First-principles data

* Ta2NiRuSn2 (space group I-42d), holes: HSE06 with spin–orbit coupling peak relaxation-time-normalized power factor at 300 K 16 ×10¹⁰ W/(m K² s), peak relaxation-time-normalized power factor at 600 K 40 ×10¹⁰ W/(m K² s), peak relaxation-time-normalized power factor at 900 K 56 ×10¹⁰ W/(m K² s)